DFT results

compound & method & remark & result \\
\hline
amorphous Ga24Sb18Se58 & r2SCAN+rVV10 & a learned potential made the glass; this method failed its lab check; its conductivities tend to be low & kAF (T = 300 K) 0.185 W/m-K; thermal diffusivity a (T = 300 K) 0.133 mm²/s \\
Fm-3m CaO(100) on Pbam Ca2SnO4(010), fit 2 & r2SCAN+rVV10 with HSE06 band edges & - & valence-band edge of CaO above that of Ca2SnO4 0.420 eV; conduction-band edge of CaO above that of Ca2SnO4 1.26 eV \\